First-principles data

## AgCoF5 [C2/c]
the RPA on the spins' coupling (on r²SCAN+U's orbitals) results
RPA energy gain of ferromagnetic over antiparallel alignment: -89 meV per magnetic atom